DFT results

According to r2SCAN+U, Ruddlesden–Popper LaMn2O7Sr2 has a net magnetization of 0.54 T and a DOS spin polarization at EF of 100 %.